Computed values

PbZrO4 (P2/c)
functional: r2SCANh
net magnetic moment μ: 0.00 μB per atom

L10 PdMn, +1% uniaxial strain parallel to [001]
functional: r2SCAN+SOC
net magnetic moment μ: 0.00 μB per atom

Cr3K2CsTe6 (C2/m), antiferromagnetic order between adjacent (001) planes
functional: optPBE-vdW
net magnetic moment μ: 0.00 μB per atom

Sr5Ge2N6 (C2/c)
functional: r2SCAN
net magnetic moment μ: 0.00 μB per atom